DFT results

CoAg in P4/nmm was studied in MACE-MPA-0 (machine-learned potential), where its volume of the unit cell (Z = 2) equals 58.71 Å³.

Within SevenNet-0 (machine-learned potential), CoPdSi2 in #4 is found to have a unit cell volume of 100.9 Å³, a number of atoms in the cell of 8 and a volume per atom of 12.61 Å³.

LaInS2 in #166 was studied in HSE06, where its cell volume (hexagonal axes) equals 348.6 Å³, its number of atoms in the cell equals 12 and its volume per atom equals 29.05 Å³.

Within HSE06, HfZrN2 in #141 is found to have a conventional cell volume of 187.5 Å³, a number of atoms in the cell of 16 and a volume per atom of 11.72 Å³.

Ba3Bi2O6 in I4/mmm was studied in r2SCAN, where its unit-cell volume (Z = 2) equals 425.3 Å³.

K2BaTe2 in #62 was studied in r2SCAN+rVV10, where its unit cell volume (20 atoms) equals 853.0 Å³ and its volume per atom equals 42.65 Å³.

Within SevenNet-l3i5 (machine-learned potential), SrGeO3 in Pm-3m is found to have a unit cell volume of 57.45 Å³ and a number of atoms in the cell of 5.

V2Cl in #21 was studied in PBE, where its unit cell volume (6 atoms) equals 90.67 Å³.